{"formula": "Cs4MnF6", "sg": "R-3c", "xc": "r2SCAN+U", "unit cell volume (hexagonal axes) [Å³]": 1507, "number of formula units Z": 6, "volume per atom [Å³]": 22.83}